Simulation summary

When CsTiO₂ (I-42d, No. 122) is calculated with r²SCAN+U, the conventional cell volume (Z = 4) is 306.1 Å³.

When B8 AlP is calculated with r²SCAN, the conventional cell volume is 64.20 Å³, the number of formula units Z is 2 and the volume per atom is 16.05 Å³.

When AlBP₂ (P-4m2, No. 115) is calculated with LDA, the conventional cell volume is 61.62 Å³ and the number of atoms in the cell is 4.

We ran rev-vdW-DF2 on Cd₆S₅Se (P-4m2, No. 115) and found that its conventional cell volume is 313.1 Å³ and its number of atoms in the cell is 12.

When Ba₂MgH₆ (P-3m1, No. 164) is calculated with OFR2, the conventional cell volume is 121.8 Å³ and the number of atoms in the cell is 9.

When Zn₂SbTi₃O₈ (R-3m, No. 166) is calculated with HSE06, the conventional cell volume (hexagonal axes, Z = 3) is 481.0 Å³ and the volume per atom is 11.45 Å³.

We ran r²SCAN+U+rVV10 on CrGeF₇ (Imma, No. 74) and found that its conventional cell volume (36 atoms) is 455.8 Å³ and its volume per atom is 12.66 Å³.

When Cr₄GaTe₄Se₄ (F-43m, No. 216) is calculated with PBEsol, the conventional cell volume (52 atoms) is 1091 Å³.